First-principles data

| formula | symmetry | method | result |
|---|---|---|---|
| K2AlF5 | P4/mmm, no. 123 | DFT-r2SCAN | cell volume (Z = 1) 128.5 Å³; volume per atom 16.06 Å³ |
| Ba3SiSe | Imma, no. 74 | DFT-PBEsol | cell volume (20 atoms) 831.2 Å³ |